Compound, Space group, Theory, Result
AlCu, P4/nmm, DFT-r2SCAN, volume of the unit cell 53.05 Å³; number of atoms in the cell 4; volume per atom 13.26 Å³
Sn3Se4, R-3m, r²SCAN+rVV10, cell volume (hexagonal axes) 555.2 Å³; number of atoms in the cell 21
LiGeN, P6_3mc, r²SCAN+rVV10, cell volume (6 atoms) 71.52 Å³
Li2GeSe3, Cc, r²SCAN+rVV10, unit cell volume (Z = 4) 556.6 Å³
Sc4AlN3, P6_3/mmc, DFT-r2SCAN, unit cell volume 220.0 Å³; number of atoms in the cell 16
In4NP2As, Amm2, GFN1-xTB (tight binding), unit-cell volume (Z = 2) 390.0 Å³; volume per atom 24.37 Å³
LiSc3O4, Pm-3m, DFT-r2SCAN, unit cell volume 82.72 Å³; number of atoms in the cell 8
CdHg5Se2Te4, C2, PET-MAD-S 1.6+D3(BJ) (machine-learned potential), unit cell volume 787.7 Å³; number of formula units Z 2
LaNbO4 (lanthanum niobate), P-4m2, DFT-r2SCAN, unit cell volume 75.48 Å³; number of formula units Z 1; volume per atom 12.58 Å³
ZnAlBS4, I-4, DFT-r2SCAN, cell volume V 262.2 Å³; number of atoms in the cell 14; volume per atom 18.73 Å³
TaRh2, Cmmm, HSEsol+SOC, unit-cell volume (12 atoms) 173.2 Å³
Mn5CdTe, P4/mmm, MACE-MPA-0 (machine-learned potential), unit cell volume (Z = 1) 117.3 Å³